Calculated properties

With HLE16, we obtain for the (001) surface of CsBH4 [F-43m] (14.4 Å film) a surface ionisation energy of 7.63 eV.
Calculations on the (010) surface of NaAgBeSiS4 [Pc] with r2SCAN meta-GGA yield a surface ionisation energy of 6.14 eV.
Calculations on ZrZn/CdTe(110) with r²SCAN with HSE06 band edges (remark: this method failed its lab check) yield a Schottky barrier to the conduction band of -0.12 eV and a Schottky barrier to the valence band of 1.37 eV.
Calculations on Ta2NiS6 [C2/m] with r²SCAN+rVV10 yield a density of states N(E) averaged over approximately EF ± 0.2 eV of 0.124 states/eV per atom.
Calculations on SnCu2MgSeTe3 [Cm] with DFT (PBEsol) yield a softest optical mode frequency at q = 0 (negative if unstable) of 44.31 cm-1.
With AM05, we obtain for Ga3InN3Sb [Cm] (-1.2% biaxial strain in the (001) plane) (remark: doubtful) a total energy per atom referenced to zero strain of 1.428 meV per atom.
Calculations on P-31m BaSb2O6(11-20) on P42/mnm SnO2(101) with r²SCAN+rVV10 with HSE06 band edges yield a band offset VBM(BaSb2O6) − VBM(SnO2) of -1.00 eV and a band offset CBM(BaSb2O6) − CBM(SnO2) of 1.01 eV.
Calculations on Sr5Ag2N [Fmmm] with r²SCAN+rVV10 yield a mean atomic volume of 34.0 Å³/atom.
Calculations on FeMnSc2Ge2 [Ibam] with r2SCAN meta-GGA yield an EFG Vzz (Sc) of -0.57 ×10²¹ V/m², an asymmetry parameter η of the Sc EFG tensor of 0.90, an absolute value of the nuclear quadrupole coupling constant of scandium of 3.02 MHz, a highest nuclear quadrupole resonance frequency of scandium of 0.591 MHz, an EFG Vzz (Mn) of -1.92 ×10²¹ V/m² and an asymmetry parameter η of the Mn EFG tensor of 0.70.
Calculations on the Ca-La pair (Ca_Al–La_Al) in α-Al2O3 with PBE0 yield a trap level Et − Ev (0/−) of 1.91 eV.
With r2SCAN meta-GGA, we obtain for LaNiAg [Cmcm] an unscreened free-carrier plasma energy ħω_p of 3.86 eV, a smallest principal value of unscreened ħω_p of 3.39 eV, a lowest-energy plasmon of 10.52 eV, a localized surface plasmon resonance quality factor −ε1/ε2 at 633 nm of 0.09, an αs (opaque sample) of 43 % and a daylight transmittance of a 10 nm film of 26 %.
With r2SCAN meta-GGA, we obtain for Cu3PtY4 [Pmm2] an average Bader volume of Y of 17.1 Å³, an average Bader volume of Pt of 30.8 Å³ and an average Bader volume of Cu of 24.9 Å³.
Calculations on cubic Mo3Si(100) deposited on hexagonal Pt2B(0001) with r²SCAN+rVV10 yield a work of separation of 4.50 J/m^2, a shortest interatomic distance across the interface of 2.33 Å and a junction contact potential of -1.24 eV.
With r²SCAN shifted to the HSE06 gap, we obtain for Np3LiK4O12 [Im-3m] a direct absorption onset at α = 10 μm⁻¹ of 4.56 eV, a direct optical absorption coefficient α at λ = 589 nm of 0.00 per μm and an ideal solar cell efficiency for a 0.5 μm thick absorber with direct absorption only of 0.3 %.
Calculations on PbCaO3 [Pnma] with r²SCAN shifted to the HSE06 gap yield a refractive index n along [100] at λ = 589 nm of 2.56, a RI at 589 nm (along b) of 2.76 and a nc(589 nm) of 2.52.
With r2SCAN meta-GGA, we obtain for HgAg2GeS4 [Pc] an energy separation between the two highest valence bands of 0.00 eV.
Calculations on a neutral Si-site vacancy (V_Si) in thenardite-type Cd2SiO4 (28-atom cell) with r²SCAN+D4 yield a net spin magnetisation per cell of 4 Bohr magnetons and a highest spin magnetic moment among all atomic sites of 0.906 Bohr magnetons.
With r²SCAN+U, we obtain for V2CoRaNa2O8 [P-3] an electron effective mass mn* (density of states) of 2.1 m_e, a conduction-band effective DOS at 300 K of 7.6e+19 cm⁻³, a separation between the lowest conduction band and the next one of the same spin of 0.43 eV, an energy offset to the CBM of the other spin channel of 0.43 eV, a mh* of 4.0 m_e and a hole DOS effective mass of 2.6 m_e.
With r2SCAN meta-GGA, we obtain for CaRhGe3 [Cmmm] a width of the hyperbolic region of 0.00 eV and an average interband ε₂ between 800 and 2500 nm of 29.
Calculations on NaTlCeS3 [P21/m] with r²SCAN+rVV10 yield a hull distance of 43 meV per atom, a cohesive energy of 4.33 eV atom⁻¹, a D_calc of 5.09 g cm⁻³ and a DFT+SOC formation energy of -1.470 eV atom⁻¹.
Calculations on Ir2CoCa2 [Immm] with r2SCAN meta-GGA (remark: metallic, and in good metals electrons carry most of the heat) yield a K/G of 2.42, a longitudinal speed of sound of 4.30 km/s, a vt of 2.22 km/s, a vm of 2.49 km/s, a characteristic Debye temperature Θ of 273 K and a theoretical minimum κL of 0.66 W/m-K.
Calculations on CuZrGe [P4/nmm] with r2SCAN meta-GGA yield a nearest-neighbour Cu–Ge distance of 2.49 Å and a nearest-neighbour Zr–Ge distance of 2.79 Å.
With r2SCAN meta-GGA, we obtain for a neutral C-site vacancy (v_C) (site 1 of 4) in VTa7C8 [P-1] (32-atom cell, from the pure elements) a defect formation enthalpy ΔHf of 0.76 eV.
With PBEsol+DMFT at 600 K with a fixed double counting, we obtain for Cr6Ga2GeCN2 [R-3m] a smaller of the magnetic-ion shares of the valence and conduction band edge states in DMFT, taken as 0 when no gap exists or a wide band sets it of 0.00 %.